r²SCAN+U predicts that NiMoO4 (Cmcm) has an elastic constant C11 of 205 GPa, an elastic constant C12 of 57.6 GPa, an elastic constant C13 of 52.2 GPa, an elastic constant C22 of 116 GPa, an elastic constant C23 of 37.7 GPa and an elastic constant C33 of 100 GPa.

DFT (r2SCAN) gives orthorhombic Zn5Cu6Mg (Cmmm) an E_form of -0.10 eV/atom.

r²SCAN+rVV10 gives orthorhombic Ba4NBr3 (Pmn21) a number of interstitial electrons per formula unit of 0.43.

DFT (r2SCAN) gives rhombohedral LaRbK2I6 (R3) a softest optical mode frequency at q = 0 (negative if unstable) of 24.57 cm⁻¹.

DFT (r2SCAN) gives monoclinic Zn2GeF8 (C2/m) an average volume per atom of 11.4 Å³ per atom.

r²SCAN+D3(BJ) gives monoclinic Sn2TiSe6 (C2/m) (ε = -3.6% along [010], all other strain components zero) a softest optical mode frequency at q = 0 (negative if unstable) of -90.76 cm⁻¹.

DFT (r2SCAN) predicts that hexagonal In5AgY3 (P-62m) has a bare conduction-electron plasma energy E_p of 3.20 eV, a smallest eigenvalue of the unscreened plasma frequency tensor of 2.85 eV, a first (lowest) plasmon energy of 12.11 eV, an opaque-surface solar absorptance α_sol of 44 %, a VLT (10 nm film) of 21 % and a spectral width of the hyperbolic regime of 0.00 eV.

DFT (r2SCAN) gives rhombohedral ordered GaAs0.4Sb0.6 (R-3m) an E_form of 0.02 eV/atom.